DFT results

compound  symmetry  theory  result
MgTiS3  C2/c  DFT (r2SCAN)  density 2.576 g cm⁻³; mean distance to the closest neighbouring atom 2.311 angstrom; lattice parameter a 12.16 angstrom; b-axis lattice constant 11.23 angstrom; length of lattice vector c 6.505 angstrom; conventional unit cell angle β 102.2 °
cubic perovskite BaNbO3  Pm-3m  DFT (r2SCAN)  density 6.70 g cm⁻³; energy relative to the most stable decomposition products -21 meV per atom; atomization energy per atom 6.51 eV/atom